PdAg4 [C2/m] by DFT-r2SCAN → Pd-4d N(E_F) per eV per Pd atom 0.23, Ag-4d N(E_F) per eV per Ag atom 0.040
Ta2Nb10RhAu3 [Pmmm] by DFT-r2SCAN → Ta-5d N(E_F) per eV per Ta atom 0.97, Nb-4d N(E_F) per eV per Nb atom 1.61, Rh-4d N(E_F) per eV per Rh atom 0.53, Au-5d N(E_F) per eV per Au atom 0.33
Nb3Ag2 [I4/mmm] by DFT-r2SCAN → Nb-4d N(E_F) per eV per Nb atom 0.86, Ag-4d N(E_F) per eV per Ag atom 0.065
AgZn2In2 [C2/c] by DFT-r2SCAN → Ag-4d N(E_F) per eV per Ag atom 0.044, Zn-3d N(E_F) per eV per Zn atom 0.009, In-5s N(E_F) per eV per In atom 0.11, In-5p N(E_F) per eV per In atom 0.50
Ru5Zn2B4 [Pbam] by DFT-r2SCAN → Ru-4d N(E_F) per eV per Ru atom 0.70, Zn-3d N(E_F) per eV per Zn atom 0.033, B-2p N(E_F) per eV per B atom 0.081
Pd5Ag6 [C2/m] by DFT-r2SCAN → Pd-4d N(E_F) per eV per Pd atom 0.44, Ag-4d N(E_F) per eV per Ag atom 0.046
CrMn3Ga2C2 [P3m1] by DFT-r2SCAN → Cr-3d N(E_F) per eV per Cr atom 0.74, Mn-3d N(E_F) per eV per Mn atom 0.45, Ga-4s N(E_F) per eV per Ga atom 0.019, Ga-4p N(E_F) per eV per Ga atom 0.11, C-2p N(E_F) per eV per C atom 0.065
LaYNi2Ge2 [P-3m1] by DFT-r2SCAN → La-5d N(E_F) per eV per La atom 0.72, La-4f N(E_F) per eV per La atom 0.10, Y-4d N(E_F) per eV per Y atom 0.55, Ni-3d N(E_F) per eV per Ni atom 0.97, Ge-4s N(E_F) per eV per Ge atom 0.018, Ge-4p N(E_F) per eV per Ge atom 0.85
Pt2Au2Zn3 [C2/m] by DFT-r2SCAN → Pt-5d N(E_F) per eV per Pt atom 0.20, Au-5d N(E_F) per eV per Au atom 0.051, Zn-3d N(E_F) per eV per Zn atom 0.007
Ce2Co3Si5 [Ibam] by DFT-r2SCAN → Ce-5d N(E_F) per eV per Ce atom 0.16, Ce-4f N(E_F) per eV per Ce atom 0.80, Co-3d N(E_F) per eV per Co atom 0.30, Si-3p N(E_F) per eV per Si atom 0.11
Co4Al3Si [P4/mmm] by DFT-r2SCAN → Co-3d N(E_F) per eV per Co atom 0.40, Al-3p N(E_F) per eV per Al atom 0.12, Si-3p N(E_F) per eV per Si atom 0.13
LaYCo2Ge4 [Amm2] by DFT-r2SCAN → La-5d N(E_F) per eV per La atom 0.39, La-4f N(E_F) per eV per La atom 0.072, Y-4d N(E_F) per eV per Y atom 0.41, Co-3d N(E_F) per eV per Co atom 0.69, Ge-4s N(E_F) per eV per Ge atom 0.031, Ge-4p N(E_F) per eV per Ge atom 0.20
Sc3NiRu2 [Cmmm] by DFT-r2SCAN → Sc-3d N(E_F) per eV per Sc atom 0.37, Ni-3d N(E_F) per eV per Ni atom 0.27, Ru-4d N(E_F) per eV per Ru atom 0.26
Ca2Pt4Ga3Si [P-4m2] by DFT-r2SCAN → Ca-3d N(E_F) per eV per Ca atom 0.41, Pt-5d N(E_F) per eV per Pt atom 0.25, Ga-4s N(E_F) per eV per Ga atom 0.068, Ga-4p N(E_F) per eV per Ga atom 0.45, Si-3p N(E_F) per eV per Si atom 0.57
PdCuAuIn [F-43m] by DFT-r2SCAN → Pd-4d N(E_F) per eV per Pd atom 0.24, Cu-3d N(E_F) per eV per Cu atom 0.11, Au-5d N(E_F) per eV per Au atom 0.084, In-5s N(E_F) per eV per In atom 0.090, In-5p N(E_F) per eV per In atom 0.44
V2Ru [I4/mmm] by DFT-r2SCAN → V-3d N(E_F) per eV per V atom 0.81, Ru-4d N(E_F) per eV per Ru atom 0.26